DFT results

Crystal; Symmetry; System; Theory; Cleavage energy per unit area [meV/Å^2]; Tensile surface stress τ averaged over in-plane directions [N/m]
Bi2AlSe2BrCl4; P-1; (001)-oriented surface, outermost layer a half layer of Cl, subsurface Al, 2 Cl, a half layer of Cl and Se; r2SCAN+rVV10; 30.1; 0.1
CuBi; Pmma; (001)-oriented surface, outermost layer Bi, subsurface Bi and Cu; r2SCAN+rVV10; 29.9; 0.1
monoclinic indium monoselenide; -; (001)-oriented surface, outermost layer Se, subsurface In; r2SCAN+rVV10; 29.5; 0.7